formula	space group	system	method	remark	result
double perovskite La2MgIrO6(11-3) surface	-	top layer O, then 3 O	r²SCAN	-	local magnetic moment of the topmost Ir atoms 0.42 μB
alpha-GaF3(11-20) surface	-	top layer a half-occupied layer of F, then a half-occupied layer of F and F, from the bulk band edges	r²SCAN	-	surface electron affinity 6.11 eV
amorphous Si0.87Mg0.13O0.267N1.069	-	-	r²SCAN with HSE06's shift	a learned potential made the glass	calculated Tauc gap energy ET 4.868 eV; refractive index at 633 nm 1.918
Y4Ru3Pd intermetallic	P4/mmm, no. 123	-	r²SCAN	-	N_4d(EF) of Y in states/(eV·Y atom) 0.40; N_4d(EF) of Ru in states/(eV·Ru atom) 0.43; N_4d(EF) of Pd in states/(eV·Pd atom) 0.097
Ca5MgSe6 (calcium magnesium selenide)	C2/m, no. 12	-	r²SCAN+rVV10	without LO-TO splitting	highest phonon wavenumber at q = 0 (without LO–TO splitting) 269 cm⁻¹
Rb3La3US8 (rubidium lanthanum uranium sulfide)	R-3m, no. 166	-	r²SCAN+rVV10	-	valence band edge splitting ΔEv between spin channels 1.70 eV; onset of opposite-spin states above the bottom of the conduction band 0.75 eV
GdRh3B2 (gadolinium rhodium boride)	P6/mmm, no. 191	(11-21) facet, top layer GdRh2B2, then Rh	r²SCAN	-	work function Φ 4.11 eV
Pd5Pb3 intermetallic	C2/c, no. 15	-	r²SCAN	-	N_4d(EF) of Pd in states/(eV·Pd atom) 0.40; N_6s(EF) of Pb in states/(eV·Pb atom) 0.11; N_6p(EF) of Pb in states/(eV·Pb atom) 0.55
NiGe(001) (Pnma)/PdSb2(100) (Pa-3)	-	-	r²SCAN+rVV10	-	W_sep 1.55 J/m^2; shortest nearest-neighbor distance across the interface 2.50 Å; V_CPD -0.04 eV
Ti6MnSb2 (titanium manganese antimonide)	P-62m, no. 189	-	r²SCAN	-	unsigned quadrupole coupling constant (QCC) of Sb 74.9 MHz; max. NQR freq. (Sb) 22.5 MHz
amorphous Y40O60 (at.%)	-	H-for-O substitution	HSE06	this method missed its lab check; a learned potential made the glass	standard deviation over sites of the vertical charge transition level above the VBM, charge 0 to +1 0.55 eV; standard deviation over sites of the vertical charge transition level above the VBM, charge -1 to 0 0.33 eV
Sr3TeS2	Immm, no. 71	interstitial H atom	DD-RSH-CAM	-	(-1/+1) CTL above the VBM 1.89 eV; (-1/+1) CTL below the CBM 1.37 eV
Ba2Rh intermetallic	P6_3mc, no. 186	-	r²SCAN	-	(ρλ)_c 20.43 10⁻¹⁶ Ω m²
TlSrVS4 (thallium strontium vanadium sulfide)	P2_1/m, no. 11	-	r²SCAN+rVV10	-	n(Tl 6s) per atom summed over filled states 1.9; band center ε_6s − E_VBM of occupied Tl states -3.61 eV; n(Tl 6p) per atom summed over filled states 0.9; n(V 3d) per atom summed over filled states 3.7; band center ε_3d − E_VBM of occupied V states -2.30 eV; n(S 3p) per atom summed over filled states 4.7
ordered LaP0.25Sb0.5As0.25	Cmmm, no. 65	-	HSE06	doubtful: it includes the strain energy of another functional's geometry	enthalpy of formation -1.60 eV atom⁻¹
Ba3Te2Br	C2/m	-	r²SCAN+rVV10	-	N_5d(EF) of Ba in states/(eV·Ba atom) 0.63; N_5s(EF) of Te in states/(eV·Te atom) 0.001; N_5p(EF) of Te in states/(eV·Te atom) 0.035; N_4p(EF) of Br in states/(eV·Br atom) 0.027